Simulation summary

AsPN2F4 [Cm] was studied in rVV10, where its cell volume equals 230.4 Å³ and its number of atoms in the cell equals 16.

Within PBEsol, Ba2GaSe4 [P21/c, no. 14] is found to have a unit cell volume of 1662 Å³ and a number of atoms in the cell of 56.

InSnTe [R-3m, no. 166] was studied in r2SCAN+rVV10, where its unit cell volume (hexagonal axes, Z = 6) equals 639.0 Å³.

Within revPBE, RbBO2 [R-3c, no. 167] is found to have a volume of the conventional unit cell (hexagonal axes) of 1324 Å³, a number of atoms in the cell of 72 and a volume per atom of 18.39 Å³.

Within r²SCAN, Fe2Al3 [I4/mmm] is found to have a unit-cell volume (10 atoms) of 123.8 Å³.

Within r2SCAN+rVV10, PbPtI6 [C2/c, no. 15] is found to have a volume of the unit cell (32 atoms) of 1203 Å³ and a volume per atom of 37.59 Å³.

Within r2SCAN+rVV10, SrPbGeSe4 [Ama2] is found to have a cell volume of 793.0 Å³, a number of atoms in the cell of 28 and a volume per atom of 28.32 Å³.

Within PBE, Pb2SSe [R-3m, no. 166] is found to have a conventional cell volume (hexagonal axes) of 340.9 Å³ and a number of formula units Z of 3.

W6PtAl [Pm-3, no. 200] was studied in PBEsol, where its unit cell volume equals 123.1 Å³ and its number of formula units Z equals 1.

Within r²SCAN, K3TlF4 [Fmm2, no. 42] is found to have a volume of the conventional unit cell of 629.8 Å³ and a number of atoms in the cell of 32.

VRuO3 [R32, no. 155] was studied in SevenNet-l3i5 (machine-learned potential) (remark: doubtful: it relaxed to a cell whose proportions differ from the given one's by over 8%), where its volume of the unit cell (hexagonal axes, 30 atoms) equals 325.8 Å³ and its volume per atom equals 10.86 Å³.

Within r²SCAN, Sr2CrMn2P2O2 [I4/mmm, no. 139] is found to have a volume of the unit cell of 300.8 Å³ and a number of formula units Z of 2.

Within r²SCAN, PbAl2O4 [P21, no. 4] is found to have a unit cell volume of 395.9 Å³ and a number of atoms in the cell of 28.

Within MEAM (force field), Pt3Cu [Pmmm] is found to have a conventional cell volume of 57.63 Å³, a number of formula units Z of 1 and a volume per atom of 14.41 Å³.

Within non-SCC DFTB (tight binding), SiO2 [Cc, no. 9] is found to have a conventional cell volume (Z = 8) of 343.4 Å³.

GaAl2P3 [Cmc21, no. 36] was studied in GFN1-xTB (tight binding), where its unit cell volume equals 522.1 Å³ and its number of atoms in the cell equals 24.

Within r2SCAN+rVV10, K2HfO3 [P63/mcm, no. 193] is found to have a conventional cell volume (Z = 2) of 189.7 Å³ and a volume per atom of 15.81 Å³.

Within r²SCAN, PbSiO3 [Pm-3m, no. 221] is found to have a conventional cell volume of 51.14 Å³, a number of atoms in the cell of 5 and a volume per atom of 10.23 Å³.

Within r²SCAN, Ba2CaSb2 [P-3m1] is found to have a unit-cell volume (Z = 1) of 206.8 Å³.

Within PBEsol, Nb3Au2 [I4/mmm, no. 139] is found to have a cell volume of 173.0 Å³, a number of atoms in the cell of 10 and a volume per atom of 17.30 Å³.

Sr2LuNbO6 [C2/m, no. 12] was studied in PBEsol, where its cell volume V equals 273.1 Å³ and its number of atoms in the cell equals 20.

Within PBEsol, TiFe2B4 [Immm, no. 71] is found to have a conventional cell volume of 113.3 Å³, a number of atoms in the cell of 14 and a volume per atom of 8.093 Å³.

Within r2SCAN+rVV10, Bi2MnTe3I2 [R-3m, no. 166] is found to have a unit cell volume (hexagonal axes) of 842.4 Å³ and a number of atoms in the cell of 24.

Within r²SCAN, Ca3Zn11 [Immm, no. 71] is found to have a unit cell volume (Z = 2) of 505.4 Å³ and a volume per atom of 18.05 Å³.

HgZnGeS4 [I-4, no. 82] was studied in r²SCAN, where its unit-cell volume equals 315.4 Å³ and its number of formula units Z equals 2.

Within r2SCAN+rVV10, Na2ScInI6 [R3, no. 146] is found to have a unit-cell volume (hexagonal axes) of 1144 Å³, a number of formula units Z of 3 and a volume per atom of 38.12 Å³.

Zr4RuCu [Cmmm, no. 65] was studied in HISS, where its conventional cell volume (Z = 2) equals 230.1 Å³.

W42Tc6Si11 [Pm, no. 6] was studied in r²SCAN, where its volume of the unit cell equals 896.2 Å³ and its number of atoms in the cell equals 59.

Within TM, Cs2KOI [P4/mmm, no. 123] is found to have a volume of the conventional unit cell of 182.7 Å³, a number of atoms in the cell of 5 and a volume per atom of 36.54 Å³.

Within r2SCAN+rVV10, Sc3IrS6 [Fdd2, no. 43] is found to have a volume of the unit cell (Z = 8) of 1589 Å³ and a volume per atom of 19.86 Å³.

V2Bi [I4/mmm, no. 139] was studied in r²SCAN, where its unit cell volume equals 223.1 Å³, its number of atoms in the cell equals 12 and its volume per atom equals 18.59 Å³.

GaAl2N3 [P63mc, no. 186] was studied in PBEsol, where its unit cell volume equals 129.2 Å³, its number of formula units Z equals 2 and its volume per atom equals 10.77 Å³.